Computed values

Task: estimate the MS-PBEl result for Y3PdAg2 (space group P4/mmm) (remark: doubtful: it includes the strain energy of another functional's geometry).
Answer: E_form -0.58 eV atom⁻¹

Q: What does optB86b-vdW give for Bi2Hg3S2Cl8 (space group C2/m)?
A: The E_form is -0.86 eV atom⁻¹.

Q: What does r2SCAN give for a configurationally random alloy of Nb0.722V0.278Si2 (space group P6_222)?
A: The E_form is -0.49 eV atom⁻¹.

Q: What does r2SCAN give for Ag3Rh2NpS6 (space group C2/m)?
A: The E_form is -0.74 eV atom⁻¹.

Task: estimate the r2SCAN result for NaNbS2 (space group P63/mmc).
Answer: E_form -1.43 eV atom⁻¹

Q: What does r2SCAN give for Fr2Li2GeO4 (space group P-1)?
A: The E_form is -1.92 eV atom⁻¹.

When ZnSiP2 (I-42d) is measured, the formation enthalpy is -123.9 kJ/mol.
Q: What does r2SCAN give for ZnSiP2 (space group Pna2_1)?
A: The E_form is -0.40 eV atom⁻¹.

In the lab, P4O6 (P21/m) shows a formation enthalpy of -1640.1 kJ/mol (298 K).
Task: estimate the rVV10 result for P2O3 (space group R3m).
Answer: E_form -1.56 eV atom⁻¹